* PrIrAl₆ in P4/mmm, (102) face: RPBE carbon adsorption energy calculated with the RPBE functional 2.478 eV, ΔE_CH₃* (RPBE) 0.28 eV, difference in adsorption energy (C minus CH₃) calculated with the RPBE functional 2.20 eV